{"formula": "Ge2AsS2", "sg": "C2/m, No. 12", "xc": "rev-vdW-DF2", "volume of the unit cell [Å³]": 479.6, "number of formula units Z": 4}
{"formula": "barium dioxide", "sg": "P63/mmc, No. 194", "xc": "r2SCAN meta-GGA", "volume of the unit cell (6 atoms) [Å³]": 118.7, "volume per atom [Å³]": 19.78}
{"formula": "ZrCuKSe3", "sg": "Cmcm, No. 63", "xc": "DFT (PBE)", "volume of the unit cell [Å³]": 599.0, "number of atoms in the cell": 24}
{"formula": "Ga2MnTi", "sg": "Pmmm, No. 47", "xc": "DFT (PBEsol)", "volume of the unit cell [Å³]": 56.51, "number of formula units Z": 1}
{"formula": "AlAg2Ca3", "sg": "P4/mmm, No. 123", "xc": "rMS-RPBEl", "volume of the unit cell [Å³]": 159.6, "number of atoms in the cell": 6, "volume per atom [Å³]": 26.61}
{"formula": "HfTcPtAl", "sg": "F-43m", "xc": "r2SCAN meta-GGA", "volume of the unit cell (Z = 4) [Å³]": 252.0}
{"formula": "MoTaS3Se", "sg": "P3m1, No. 156", "xc": "rVV10", "volume of the unit cell [Å³]": 120.1, "number of formula units Z": 1, "volume per atom [Å³]": 20.01}
{"formula": "GaInAg2SSe3", "sg": "P1, No. 1", "xc": "DFT-LDA", "volume of the unit cell [Å³]": 194.0, "number of formula units Z": 1}